Task: estimate the r²SCAN+rVV10 result for HgGdKTe₃ (space group Cmcm).
Answer: volume per atom 33.8 Å³/atom